{"compound": "CdAs₂", "space_group": "I4₁22", "method": "HSE06 + SOC", "undoped thermopower S at 600 K with relaxation time inversely proportional to the DOS [μV K⁻¹]": -694, "undoped thermopower S at 900 K with relaxation time inversely proportional to the DOS [μV K⁻¹]": -515}
{"compound": "Ta₂FePtSn₂", "space_group": "I4̄2d", "method": "r2SCAN + SOC", "remark": "The undoped crystal's own electrons and holes change the coefficient by 10 μV/K or more up to 10¹⁹ per cm³ at 900 K, and the second set's often at heavier doping and lower temperature too. Those values hang on the gap, and on giving electrons and holes the same relaxation time. HSE06 gives these bands a gap of 1.33 eV", "undoped thermopower S at 600 K with relaxation time inversely proportional to the DOS [μV K⁻¹]": -761, "undoped thermopower S at 900 K with relaxation time inversely proportional to the DOS [μV K⁻¹]": -493}
{"compound": "La3RuI3", "space_group": "P21/m", "method": "r2SCAN + SOC", "remark": "The undoped crystal's own electrons and holes change the coefficient by 10 μV/K or more up to 10²⁰ per cm³ at 300 K, up to 10²⁰ at 600 K and up to 10²¹ at 900 K, and the second set's often at heavier doping and lower temperature too. Those values hang on the overlap, and on giving electrons and holes the same relaxation time. r2SCAN can close a real gap. HSE06 gives these bands a gap of 0.14 eV", "undoped thermopower S at 300 K with relaxation time inversely proportional to the DOS [μV K⁻¹]": 16, "undoped thermopower S at 600 K with relaxation time inversely proportional to the DOS [μV K⁻¹]": 19, "undoped thermopower S at 900 K with relaxation time inversely proportional to the DOS [μV K⁻¹]": 27}
{"compound": "In₂Se₂S", "space_group": "C2/m", "method": "r2SCAN + SOC", "undoped thermopower S at 900 K with relaxation time inversely proportional to the DOS [μV K⁻¹]": -829}
{"compound": "Mg2C", "space_group": "Fm-3m", "method": "HSE06 + SOC", "undoped thermopower S at 900 K with relaxation time inversely proportional to the DOS [μV K⁻¹]": -773}
{"compound": "ErBi₂O₄Br", "space_group": "P4/mmm", "method": "r2SCAN + SOC", "undoped thermopower S at 900 K with relaxation time inversely proportional to the DOS [μV K⁻¹]": -921}
{"compound": "GeSbTe₃", "space_group": "R3̄", "method": "HSE06 + SOC", "undoped thermopower S at 300 K with relaxation time inversely proportional to the DOS [μV K⁻¹]": -576, "undoped thermopower S at 600 K with relaxation time inversely proportional to the DOS [μV K⁻¹]": -293, "undoped thermopower S at 900 K with relaxation time inversely proportional to the DOS [μV K⁻¹]": -201}
{"compound": "Ba2GaGeN", "space_group": "P21/m", "method": "r2SCAN + SOC", "remark": "The undoped crystal's own electrons and holes change the coefficient by 10 μV/K or more up to 10¹⁹ per cm³ at 300 K, up to 10²⁰ at 600 K and up to 10²⁰ at 900 K, and the second set's often at heavier doping and lower temperature too. Those values hang on the gap, and on giving electrons and holes the same relaxation time. r2SCAN usually makes a gap too narrow. HSE06 gives these bands a gap of 0.37 eV", "undoped thermopower S at 300 K with relaxation time inversely proportional to the DOS [μV K⁻¹]": 99, "undoped thermopower S at 600 K with relaxation time inversely proportional to the DOS [μV K⁻¹]": 90, "undoped thermopower S at 900 K with relaxation time inversely proportional to the DOS [μV K⁻¹]": 75}
{"compound": "CaMg₂SbAs", "space_group": "P3m1", "method": "HSE06 + SOC", "undoped thermopower S at 900 K with relaxation time inversely proportional to the DOS [μV K⁻¹]": 252}
{"compound": "SbAsTeSe2", "space_group": "R3m", "method": "HSE06 + SOC", "undoped thermopower S at 300 K with relaxation time inversely proportional to the DOS [μV K⁻¹]": -406, "undoped thermopower S at 600 K with relaxation time inversely proportional to the DOS [μV K⁻¹]": -248, "undoped thermopower S at 900 K with relaxation time inversely proportional to the DOS [μV K⁻¹]": -176}
{"compound": "DyPdSb", "space_group": "P6₃mc", "method": "HSE06 hybrid DFT", "undoped thermopower S at 300 K with relaxation time inversely proportional to the DOS [μV K⁻¹]": 97, "undoped thermopower S at 600 K with relaxation time inversely proportional to the DOS [μV K⁻¹]": 64, "undoped thermopower S at 900 K with relaxation time inversely proportional to the DOS [μV K⁻¹]": 50}
{"compound": "Sr₃In₂P₄", "space_group": "Pnnm", "method": "r2SCAN + SOC", "remark": "The undoped crystal's own electrons and holes change the coefficient by 10 μV/K or more up to 10¹⁸ per cm³ at 900 K, and the second set's often at heavier doping and lower temperature too. Those values hang on the gap, and on giving electrons and holes the same relaxation time. r2SCAN usually makes a gap too narrow. HSE06 gives these bands a gap of 1.33 eV", "undoped thermopower S at 600 K with relaxation time inversely proportional to the DOS [μV K⁻¹]": -707, "undoped thermopower S at 900 K with relaxation time inversely proportional to the DOS [μV K⁻¹]": -457}
{"compound": "K₃Cu₃P₂", "space_group": "R3̄m", "method": "r2SCAN + SOC", "remark": "The undoped crystal's own electrons and holes change the coefficient by 10 μV/K or more up to 10¹⁸ per cm³ at 900 K, and the second set's often at heavier doping and lower temperature too. Those values hang on the gap, and on giving electrons and holes the same relaxation time. r2SCAN usually makes a gap too narrow. HSE06 gives these bands a gap of 2.08 eV", "undoped thermopower S at 900 K with relaxation time inversely proportional to the DOS [μV K⁻¹]": -794}
{"compound": "AuN2Te", "space_group": "P-1", "method": "HSE06 + SOC", "undoped thermopower S at 600 K with relaxation time inversely proportional to the DOS [μV K⁻¹]": 484, "undoped thermopower S at 900 K with relaxation time inversely proportional to the DOS [μV K⁻¹]": 324}
{"compound": "Sr₅Sn₃", "space_group": "I4/mcm", "method": "HSE06 + SOC", "undoped thermopower S at 600 K with relaxation time inversely proportional to the DOS [μV K⁻¹]": -10, "undoped thermopower S at 900 K with relaxation time inversely proportional to the DOS [μV K⁻¹]": -21}
{"compound": "diamond-cubic Ge", "space_group": "Fd3̄m", "method": "r2SCAN + SOC", "remark": "The undoped crystal's own electrons and holes change the coefficient by 10 μV/K or more up to 10¹⁹ per cm³ at 600 K and up to 10¹⁹ at 900 K, and the second set's often at heavier doping and lower temperature too. Those values, of which some even have their sign reversed, hang on the gap, and on giving electrons and holes the same relaxation time. r2SCAN usually makes a gap too narrow. HSE06 gives these bands a gap of 0.69 eV", "undoped thermopower S at 300 K with relaxation time inversely proportional to the DOS [μV K⁻¹]": -470, "undoped thermopower S at 600 K with relaxation time inversely proportional to the DOS [μV K⁻¹]": -228, "undoped thermopower S at 900 K with relaxation time inversely proportional to the DOS [μV K⁻¹]": -151}